Sc6Co2Ni3Pt [I4mm] by GGA-PBEsol => unit-cell volume 369.4 Å³, number of atoms in the cell 24, volume per atom 15.39 Å³